## Nb2O3I4 (P21/m), element: Nb
PBEsol+U+V (U and V by linear response) results
maximum atomic moment m_max within PBEsol+U+V: 0.00 μ_B

## CsFeBr2F (I4/mmm), element: Fe
PBEsol+U+V (U and V by linear response) results
maximum atomic moment m_max within PBEsol+U+V: 3.39 μ_B

## KCuMnF6 (Pccm), element: Mn
PBEsol+U+V (U and V by linear response) results
maximum atomic moment m_max within PBEsol+U+V: 3.21 μ_B

## NaMnCl4 (R-3), element: Mn
PBEsol+U+V (U and V by linear response) results
maximum atomic moment m_max within PBEsol+U+V: 3.95 μ_B